AlB2-type TiB$_{2}$ by DFT (PBEsol) → magnetic moment per atom 0.00 μ_B/atom